Q: What does r2SCAN shifted to the HSE06 gap give for NaMg$_{2}$NpO$_{6}$ (space group R3, No. 146)?
A: The n$_{∞}$ is 2.02, the optical permittivity ε$_{opt}$ is 4.06, the RI at 589 nm is 2.09, the long-wavelength refractive-index anisotropy is 0.030, the Δn(589 nm) is 0.037 and the reciprocal dispersive power is 17.

Task: estimate the r2SCAN shifted to the HSE06 gap result for Cs2PbO3 (space group Cmcm).
Answer: n$_{∞}$ 1.93, optical permittivity ε$_{opt}$ 3.74, RI at 589 nm 2.02, long-wavelength refractive-index anisotropy 0.029, Δn(589 nm) 0.043 and reciprocal dispersive power 13

Q: What does r2SCAN+rVV10 shifted to the HSE06 gap give for SrYCuTe2S (space group Cmcm)?
A: The n$_{∞}$ is 2.80, the optical permittivity ε$_{opt}$ is 7.85, the RI at 589 nm is 3.21, the long-wavelength refractive-index anisotropy is 0.078, the Δn(589 nm) is 0.246 and the direct absorption onset at α = 1 μm⁻¹ is 1.79 eV.

Q: What does r2SCAN+U shifted to the HSE06 gap give for Sr$_{2}$Co$_{3}$O$_{8}$ (space group P$\bar{1}$, No. 2)?
A: The n$_{∞}$ is 2.43, the optical permittivity ε$_{opt}$ is 5.89, the RI at 589 nm is 2.66, the long-wavelength refractive-index anisotropy is 0.311, the Δn(589 nm) is 0.422 and the direct absorption onset at α = 1 μm⁻¹ is 2.69 eV.

Task: estimate the r2SCAN shifted to the HSE06 gap result for NbLi6RbO6 (space group R-3m).
Answer: n$_{∞}$ 1.84, optical permittivity ε$_{opt}$ 3.40, RI at 589 nm 1.88, long-wavelength refractive-index anisotropy 0.042, Δn(589 nm) 0.045 and reciprocal dispersive power 35

Task: estimate the r2SCAN shifted to the HSE06 gap result for Sb$_{4}$O$_{5}$Br$_{2}$ (space group P2$_{1}$/c, No. 14).
Answer: n$_{∞}$ 2.20, optical permittivity ε$_{opt}$ 4.84, RI at 589 nm 2.31, long-wavelength refractive-index anisotropy 0.110, Δn(589 nm) 0.136 and reciprocal dispersive power 15

Task: estimate the r2SCAN+U shifted to the HSE06 gap result for YFeW2O8 (space group P-1).
Answer: n$_{∞}$ 2.31, optical permittivity ε$_{opt}$ 5.33, RI at 589 nm 2.45, long-wavelength refractive-index anisotropy 0.198, Δn(589 nm) 0.213 and direct absorption onset at α = 1 μm⁻¹ 1.37 eV

Q: What does r2SCAN shifted to the HSE06 gap give for SrCuNpO$_{5}$ (space group P$\bar{1}$, No. 2)?
A: The n$_{∞}$ is 2.05, the optical permittivity ε$_{opt}$ is 4.21, the RI at 589 nm is 2.13, the long-wavelength refractive-index anisotropy is 0.193, the Δn(589 nm) is 0.247 and the reciprocal dispersive power is 17.

Q: What does r2SCAN+rVV10 shifted to the HSE06 gap give for Rb$_{2}$Sc$_{2}$HfTe$_{6}$ (space group C2/m, No. 12)?
A: The n$_{∞}$ is 2.77, the optical permittivity ε$_{opt}$ is 7.65, the RI at 589 nm is 3.44, the long-wavelength refractive-index anisotropy is 0.416, the Δn(589 nm) is 0.956 and the direct absorption onset at α = 1 μm⁻¹ is 1.83 eV.

Q: What does r2SCAN+rVV10 shifted to the HSE06 gap give for K$_{2}$SeS$_{5}$ (space group P1, No. 1)?
A: The n$_{∞}$ is 2.20, the optical permittivity ε$_{opt}$ is 4.85, the RI at 589 nm is 2.55, the long-wavelength refractive-index anisotropy is 0.300, the Δn(589 nm) is 0.544 and the direct absorption onset at α = 1 μm⁻¹ is 2.33 eV.

Q: What does r2SCAN shifted to the HSE06 gap give for Sr2P2O7 (space group Pnma)?
A: The n$_{∞}$ is 1.60, the optical permittivity ε$_{opt}$ is 2.56, the RI at 589 nm is 1.61, the long-wavelength refractive-index anisotropy is 0.002, the Δn(589 nm) is 0.002 and the reciprocal dispersive power is 80.

Q: What does r2SCAN shifted to the HSE06 gap give for Cu2Al2Se3S (space group C2)?
A: The n$_{∞}$ is 2.49, the optical permittivity ε$_{opt}$ is 6.19, the RI at 589 nm is 2.65, the long-wavelength refractive-index anisotropy is 0.033, the Δn(589 nm) is 0.039 and the direct absorption onset at α = 1 μm⁻¹ is 2.64 eV.

Task: estimate the r2SCAN+rVV10 shifted to the HSE06 gap result for C$_{8}$H$_{6}$BrIN$_{2}$O$_{3}$ (space group P$\bar{1}$, No. 2).
Answer: n$_{∞}$ 1.90, optical permittivity ε$_{opt}$ 3.63, RI at 589 nm 2.01, long-wavelength refractive-index anisotropy 0.499, Δn(589 nm) 0.639 and reciprocal dispersive power 8.3

Task: estimate the r2SCAN shifted to the HSE06 gap result for copper(I) tetrafluoroborate (space group P2$_{1}$/c, No. 14).
Answer: n$_{∞}$ 1.50, optical permittivity ε$_{opt}$ 2.25, RI at 589 nm 1.53, long-wavelength refractive-index anisotropy 0.136, Δn(589 nm) 0.180 and reciprocal dispersive power 21

Q: What does r2SCAN shifted to the HSE06 gap give for AgCu$_{5}$F$_{12}$ (space group P$\bar{1}$, No. 2)?
A: The n$_{∞}$ is 1.76, the optical permittivity ε$_{opt}$ is 3.10, the RI at 589 nm is 1.86, the long-wavelength refractive-index anisotropy is 0.217, the Δn(589 nm) is 0.280 and the reciprocal dispersive power is 6.5.

Task: estimate the r2SCAN shifted to the HSE06 gap result for YScN$_{2}$ (space group P4/mmm, No. 123).
Answer: n$_{∞}$ 2.99, optical permittivity ε$_{opt}$ 8.95, RI at 589 nm 3.24, long-wavelength refractive-index anisotropy 0.050, Δn(589 nm) 0.178 and direct absorption onset at α = 1 μm⁻¹ 1.30 eV

Q: What does r2SCAN shifted to the HSE06 gap give for scheelite europium orthovanadate?
A: The n$_{∞}$ is 2.17, the optical permittivity ε$_{opt}$ is 4.70, the RI at 589 nm is 2.27, the long-wavelength refractive-index anisotropy is 0.090, the Δn(589 nm) is 0.117 and the reciprocal dispersive power is 11.

Q: What does r2SCAN shifted to the HSE06 gap give for YbSiN$_{2}$ (space group P2$_{1}$/c, No. 14)?
A: The n$_{∞}$ is 2.34, the optical permittivity ε$_{opt}$ is 5.48, the RI at 589 nm is 2.50, the long-wavelength refractive-index anisotropy is 0.043, the Δn(589 nm) is 0.065 and the reciprocal dispersive power is 8.3.

Q: What does r2SCAN+rVV10 shifted to the HSE06 gap give for C$_{5}$H$_{7}$N$_{9}$ (space group Pc, No. 7)?
A: The n$_{∞}$ is 1.73, the optical permittivity ε$_{opt}$ is 3.01, the RI at 589 nm is 1.77, the long-wavelength refractive-index anisotropy is 0.443, the Δn(589 nm) is 0.478 and the reciprocal dispersive power is 29.

Task: estimate the r2SCAN shifted to the HSE06 gap result for LuLi3Sb2 (space group P-3m1).
Answer: n$_{∞}$ 3.50, optical permittivity ε$_{opt}$ 12.2, RI at 589 nm 5.27, long-wavelength refractive-index anisotropy 0.036, Δn(589 nm) 2.250 and direct absorption onset at α = 1 μm⁻¹ 1.51 eV

Task: estimate the r2SCAN+U shifted to the HSE06 gap result for LiZn$_{2}$V$_{3}$O$_{8}$ (space group C2/c, No. 15).
Answer: n$_{∞}$ 2.30, optical permittivity ε$_{opt}$ 5.27, RI at 589 nm 2.68, long-wavelength refractive-index anisotropy 0.402, Δn(589 nm) 0.983 and direct absorption onset at α = 1 μm⁻¹ 2.23 eV

Task: estimate the r2SCAN+U shifted to the HSE06 gap result for SrLaNiRuO$_{6}$ (space group Pc, No. 7).
Answer: n$_{∞}$ 2.38, optical permittivity ε$_{opt}$ 5.68, RI at 589 nm 2.55, long-wavelength refractive-index anisotropy 0.025, Δn(589 nm) 0.045 and direct absorption onset at α = 1 μm⁻¹ 2.71 eV

Q: What does r2SCAN shifted to the HSE06 gap give for BaBeUS4 (space group P21/m)?
A: The n$_{∞}$ is 2.44, the optical permittivity ε$_{opt}$ is 5.97, the RI at 589 nm is 2.75, the long-wavelength refractive-index anisotropy is 0.083, the Δn(589 nm) is 0.313 and the direct absorption onset at α = 1 μm⁻¹ is 2.03 eV.

Q: What does r2SCAN+rVV10 shifted to the HSE06 gap give for C$_{34}$H$_{31}$NO$_{2}$ (space group P1, No. 1)?
A: The n$_{∞}$ is 1.79, the optical permittivity ε$_{opt}$ is 3.20, the RI at 589 nm is 1.83, the long-wavelength refractive-index anisotropy is 0.142, the Δn(589 nm) is 0.157 and the reciprocal dispersive power is 25.

Task: estimate the r2SCAN shifted to the HSE06 gap result for TlSH (space group Cmcm, No. 63).
Answer: n$_{∞}$ 2.49, optical permittivity ε$_{opt}$ 6.20, RI at 589 nm 2.79, long-wavelength refractive-index anisotropy 0.348, Δn(589 nm) 0.647 and direct absorption onset at α = 1 μm⁻¹ 1.92 eV

Q: What does r2SCAN+U shifted to the HSE06 gap give for AcCoSbO$_{6}$ (space group C2, No. 5)?
A: The n$_{∞}$ is 2.14, the optical permittivity ε$_{opt}$ is 4.58, the RI at 589 nm is 2.25, the long-wavelength refractive-index anisotropy is 0.106, the Δn(589 nm) is 0.140 and the reciprocal dispersive power is 12.

Task: estimate the r2SCAN+rVV10 shifted to the HSE06 gap result for C10H8CdCl4N2 (space group P21/c).
Answer: n$_{∞}$ 1.80, optical permittivity ε$_{opt}$ 3.26, RI at 589 nm 1.84, long-wavelength refractive-index anisotropy 0.315, Δn(589 nm) 0.348 and reciprocal dispersive power 28

Task: estimate the r2SCAN+rVV10 shifted to the HSE06 gap result for Mn(NH$_{2}$)$_{2}$F$_{2}$ (space group C2/m, No. 12).
Answer: n$_{∞}$ 1.96, optical permittivity ε$_{opt}$ 3.86, RI at 589 nm 2.07, long-wavelength refractive-index anisotropy 0.345, Δn(589 nm) 0.515 and reciprocal dispersive power 9.2

Task: estimate the r2SCAN shifted to the HSE06 gap result for Na$_{2}$Mg$_{3}$F$_{8}$ (space group C2/m, No. 12).
Answer: n$_{∞}$ 1.33, optical permittivity ε$_{opt}$ 1.77, RI at 589 nm 1.33, long-wavelength refractive-index anisotropy 0.008, Δn(589 nm) 0.008 and reciprocal dispersive power 120

Experiment gives GaS (P63/mmc) a refractive index of 2.715 (at 633 nm). Experiment gives GaS (hexagonal, P63/mmc) an electronic permittivity of 5.3 (along c).
Q: What does r2SCAN+rVV10 shifted to the HSE06 gap give for gallium(II) sulfide (space group P$\bar{6}$m2, No. 187)?
A: The n$_{∞}$ is 2.49, the optical permittivity ε$_{opt}$ is 6.20, the RI at 589 nm is 2.63, the long-wavelength refractive-index anisotropy is 0.046, the Δn(589 nm) is 0.020 and the direct absorption onset at α = 1 μm⁻¹ is 2.92 eV.

Task: estimate the r2SCAN+rVV10 shifted to the HSE06 gap result for Al3NdBr12 (space group P3_121).
Answer: n$_{∞}$ 1.76, optical permittivity ε$_{opt}$ 3.11, RI at 589 nm 1.80, long-wavelength refractive-index anisotropy 0.001, Δn(589 nm) 0.002 and reciprocal dispersive power 32

Q: What does r2SCAN+rVV10 shifted to the HSE06 gap give for Pb2PoS (space group R-3m)?
A: The n$_{∞}$ is 4.60, the optical permittivity ε$_{opt}$ is 21.1, the RI at 589 nm is 6.62, the long-wavelength refractive-index anisotropy is 0.086, the Δn(589 nm) is 0.246 and the direct absorption onset at α = 1 μm⁻¹ is 0.95 eV.